First-principles data

According to PET-OMat-S (machine-learned potential), Co4LiGaGe2 in #123 (1/1 superlattice) has a formation energy of -0.22 eV/atom.
At the r2SCAN level, Cr4Co3IrC2 in #8 (remark: doubtful) shows a net magnetic moment of 0.47 μB/atom.
According to r2SCAN+rVV10, RbTbZnTe3 in Cmcm (at 300 K) has a lattice thermal conductivity of 1.1 W/(m K), an isotopically pure lattice thermal conductivity of 1.1 W/(m K), a lattice thermal conductivity in 100 nm grains of 0.91 W/(m K), a lattice thermal diffusivity of 0.93 mm²/s, an isochoric heat capacity of 1.20 MJ/(m³ K) and a heat capacity weighted anharmonic linewidth percent of frequency of 2.4.
At the r2SCAN+U level, MgTi2O4 in #1 shows a gap slope with pressure of -11.4 meV/GPa, a theoretical gap slope with log volume of 1.89 eV, a theoretical least direct gap slope with log volume of 1.78 eV, a log moment slope with log volume of 0.15 and a hydrostatic bulk modulus of 166 GPa.
According to r2SCAN, YPt3 in P63/mmc has a resistivity times mean free path along worst axis of 13.0 ×10⁻¹⁶ Ω m².
At the r2SCAN+rVV10 level, RbCrP2Se5S2 in C2 shows a net magnetic moment of 0.00 μB/atom.
At the r2SCAN level, CaLaPd4Al2 in #187 shows a formation energy of -0.85 eV/atom.
At the r2SCAN level, Fe2TaGe in #225 shows an electrons per atom (filled shells, Ge 4p) of 3.1 and a band centre from the Fermi level (filled shells, Ge 4p) of -4.85 eV.
According to r2SCAN+U, CaMn3V4O12 in #12 has a net magnetic moment of 0.95 μB/atom.
At the GFN1-xTB (tight binding) level, δ′-Ti2N (-3% equibiaxial strain in (100), other strain components zero) shows a lowest optical phonon at the zone centre (negative if imaginary) of 213.7 cm⁻¹.
At the SevenNet-0 (machine-learned potential) level, RbHgInF6 in #149 shows an elastic constant C44 of 8.71 GPa, a Poisson's ratio (Hill average) of 0.321, a longitudinal speed of sound in a polycrystal of 2.675 km/s, a transverse speed of sound in a polycrystal of 1.375 km/s and an elastic Debye temperature of 166.8 K.
At the r2SCAN+rVV10 level, La6AgSe5 in C2/m shows an interband ε2 (0.5 eV) of 51, an interband ε2 (0.75 eV) of 48, an interband ε2 (1 eV) of 40, an interband ε2 (1.25 eV) of 18, an interband ε2 (1.5 eV) of 7.9 and an interband ε2 (2 eV) of 3.1.